First-principles data

In the lab, Co2FeAl (Fm-3m) shows a saturation moment per atom of 1.38 μB (at 4.2 or 5 K). According to r²SCAN, full-Heusler Co2FeAl has a magnetic moment of 1.25 Bohr magnetons per atom. At the r2SCAN+rVV10 level, γ′-GaSe (T = 600 K) shows a median heat-carrier speed in the least thermally conductive direction of 1.1 km/s and a median heat-carrier lifetime in the least thermally conductive direction of 46 ps.